Nb(110) on Sr2TiO4(001) (K2NiF4 structure) by r²SCAN+rVV10 (remark: this method failed a lab check: a work of adhesion's change between two substrates) => work of separation W_sep 1.37 J/m^2, work of adhesion (capped at twice the metal surface energy) 1.37 J/m^2, Young contact angle θ_Y 117 deg
VCu2Au3 [P4/mmm] by r²SCAN => DOS at E_F with SOC 0.38 per eV per atom
orthorhombic BaAlH5 [Pna21] by r²SCAN => energy above hull (E_hull) 0.0 meV per atom, cohesive energy E_c 2.91 eV/atom, mass density 3.43 g/cc
perovskite SrIrO3 [Pnma] by r²SCAN => a-axis CTE at 300 K -8.3 10⁻⁶/K, coefficient of linear thermal expansion (CLTE) parallel to b at 300 K 10.2 10⁻⁶/K, lattice thermal expansion coefficient (1/c)(dc/dT) at 300 K 18.0 10⁻⁶/K
tetragonal CaCu2Ga2 [P4/nmm] by r²SCAN => elastic constant C11 127 GPa, elastic constant C13 72.8 GPa, elastic constant C44 27.3 GPa, elastic constant C66 27.2 GPa
La2Ti2SiO9 [C2/m], Ce substituting for La (19-fold site), 1 in 4 by GGA-PBEsol => net spin magnetisation per cell 0.987 μB, maximum local spin moment 0.716 μB
monoclinic Er2OS2 [P21/c] by r²SCAN => effective mass of electrons 2.40 mₑ
monoclinic RbNaZnS2 [C2/c], neutral sulfur vacancy, cell size N_atoms = 30 by DD-RSH-CAM => calculated largest eigenvalue gap in the neighborhood of the Fermi level 3.184 eV, calculated energy of the lowest unoccupied state relative to the highest occupied state 3.184 eV